First-principles data

1. sodium yttrium bismuth selenide Na₂YBiSe₄ in P2/m: HSE06 unit cell volume 210.7 Å³, number of formula units Z 1
2. TbB₄ (terbium tetraboride) in P4/mbm: PBE unit cell volume (Z = 4) 204.2 Å³, volume per atom 10.21 Å³